Computed values

When tetragonal Ir2MnRu (#139) is calculated with r²SCAN, the energy above hull is 58 meV/atom, the cohesive energy is 6.15 eV/atom, the states at Fermi level is 0.76 per eV per atom, the unenhanced Sommerfeld coefficient is 7.20 mJ/(mol K²), the density is 16.29 g/cm³ and the formation energy with spin-orbit coupling is -0.208 eV/atom.

We ran r²SCAN on tetragonal BiGa2Hf5 (#140) and found that its energy above hull is 39 meV/atom, its cohesive energy is 5.36 eV/atom, its states at Fermi level is 0.82 per eV per atom, its unenhanced Sommerfeld coefficient is 15.44 mJ/(mol K²), its density is 12.63 g/cm³ and its formation energy with spin-orbit coupling is -0.380 eV/atom.